Computed values

Formula; Space group; System; Method; Remark; Result; experiment
tetragonal LiCmF4; I41/a, no. 88; -; r2SCAN meta-GGA; -; size of the spin moment μ_S per curium atom with spin-orbit interaction included 6.27 Bohr magnetons; -
monoclinic CaTi2F10; C2, no. 5; -; r2SCAN shifted to the HSE06 gap; -; "direct-transition absorption onset at α = 1 × 10⁴ cm⁻¹ 6.99 eV; calculated blueshift of the absorption onset from the bandgap 0.45 eV; direct-transition absorption onset at α = 10 × 10⁴ cm⁻¹ 7.12 eV; direct absorption coefficient at 589 nm 0.00 per μm; theoretical maximum power conversion efficiency of a 0.5 μm thick solar cell from direct absorption 0.0 %"; -
Sr2ScSbO6; P21/c; Li on Sr's site; r2SCAN with HSE06 band edges; -; "number of unpaired electrons (q = +1) 0.00; number of unpaired electrons (q = 0) 1; number of unpaired electrons (q = -1) 0.00"; -
junction between LaScO3 and BaZrO3 (substrate: Ba0.5Pb0.5SnO3(001)); -; -; a dielectric-dependent hybrid+SOC; -; "hole barrier from the first layer into the second layer 0.383 eV; calculated E_g(first layer) 6.104 eV; calculated E_g(second layer) 5.289 eV"; -
CsCl-type CoBe; -; -; r2SCAN meta-GGA; -; formation energy per atom -0.17 eV atom⁻¹; -
weberite-type cadmium pyroantimonate; -; -; HSE06 hybrid DFT; -; "calculated minimum direct band gap 2.50 eV; calculated SOC-corrected band gap 2.50 eV"; -
Ca(001) on TiN(110) (rock salt structure); -; -; r2SCAN+rVV10; -; "reversible work per unit area to separate the interface into two free surfaces 2.51 J m⁻²; min(W_sep, 2γ_metal) 1.10 J m⁻²; equilibrium wetting angle θ_eq 0 °; interfacial distance 1.88 Å"; -
CaCm2H8; Immm; -; HSE06 hybrid DFT; -; "calculated minimum direct band gap 1.71 eV; calculated SOC-corrected band gap 0.88 eV"; -
orthorhombic RhCuAuZn; Pmmm, no. 47; -; r2SCAN meta-GGA; -; "4d-projected electron count per Rh site in the occupied bands 8.7; barycentre of the filled part of the Rh 4d band referenced to the Fermi energy -1.87 eV; 3d-projected electron count per Cu site in the occupied bands 9.8; barycentre of the filled part of the Cu 3d band referenced to the Fermi energy -2.32 eV; 5d-projected electron count per Au site in the occupied bands 9.7; barycentre of the filled part of the Au 5d band referenced to the Fermi energy -4.83 eV"; -
AgInSe2; R3m; -; AM05; doubtful: it includes the strain energy of another functional's geometry; formation energy per atom -0.28 eV atom⁻¹; AgInSe2 (I-42d): formation enthalpy -241.8 kJ/mol, or -0.6265 eV/atom
rhombohedral ScZr4Ni5Sn5; R3m, no. 160; -; r2SCAN meta-GGA; -; density of states at the Fermi energy including spin-orbit interaction 0.30 per eV per atom; -
tetragonal Y2Cu3ZnGa4; P-4m2, no. 115; -; r2SCAN meta-GGA; -; "real permittivity ε′ at 633 nm -4.3; ε_2 at 633 nm 8.7"; -
orthorhombic ordered Cs0.5Rb0.5O; Imm2, no. 44; -; WC; doubtful: it includes the strain energy of another functional's geometry; formation energy per atom -1.06 eV atom⁻¹; -
orthorhombic SeO2 (selenious anhydride); P212121, no. 19; [100]–[001] shear strain: +3.6%; HSE06+D3; -; calculated bandgap energy 4.73 eV; -
hexagonal BaTcH9; P63/mmc, no. 194; -; r2SCAN meta-GGA; -; "electron DOS mass m_de 1.5 m₀; effective density of states in the conduction band at 300 K 4.4e+19 cm⁻³; CB1–CB2 separation 0.98 eV; effective mass of a hole (m*_h) 1.1 m₀; density-of-states mass m_d* for holes 1.7 m₀; valence band effective density of states N_v at 300 K 5.7e+19 cm⁻³"; -
monoclinic CsRb2PaS4; C2/m, no. 12; -; r2SCAN+rVV10; -; "V_zz(Cs) -19.4 ×10²¹ V/m²; Cs-site field-gradient asymmetry parameter 0.27; absolute value of the nuclear quadrupole coupling constant of cesium 1.61 MHz; highest NQR transition frequency for Cs 0.342 MHz; V_zz(Rb) -2.80 ×10²¹ V/m²; Rb-site field-gradient asymmetry parameter 0.51"; -
tetragonal YIr4Si2; P42/mnm, no. 136; -; r2SCAN meta-GGA; -; g(E_F) 0.45 per eV per atom; -
orthorhombic Ni6Cu5Si; Cmmm, no. 65; -; r2SCAN meta-GGA; -; "avg. Bader vol. (Ni) 11.0 Å³; avg. Bader vol. (Cu) 10.7 Å³; avg. Bader vol. (Si) 10.5 Å³"; -
orthorhombic CoB (cobalt monoboride); Pnma, no. 62; -; DFT (PBEsol); -; bulk elastic modulus 330 GPa; -
monoclinic YIn2AlSe6; C2/c, no. 15; -; r2SCAN+rVV10 shifted to the HSE06 gap; -; "refractive index extrapolated to infinite wavelength 2.56; optical permittivity ε_opt 6.55; n(589 nm) 2.82; static electronic birefringence 0.120; Δn(589 nm) 0.150; direct-transition absorption onset at α = 1 × 10⁴ cm⁻¹ 2.42 eV"; -
tetragonal Hf2NbAu; P4/mmm, no. 123; -; r2SCAN meta-GGA; -; calculated SOC-corrected band gap 0.00 eV; -
hexagonal MgMoB4; P6/mmm, no. 191; -; r2SCAN meta-GGA; -; interband ε_2 averaged over 800–2500 nm 36; -
orthorhombic AgNiF3; Pnma, no. 62; temperature: 300 K; r2SCAN+U; -; "intragrain lattice thermal conductivity along a for a grain size of 100 nm 1.5 W m⁻¹ K⁻¹; lattice thermal conductivity κ_L of an individual 100 nm crystallite along the b axis 1.5 W m⁻¹ K⁻¹; lattice contribution to the thermal conductivity along c within one grain of size 100 nm 1.4 W m⁻¹ K⁻¹"; -
monoclinic FrK4H5; C2/m, no. 12; -; r2SCAN+rVV10; -; VB1–VB2 splitting 0.23 eV; -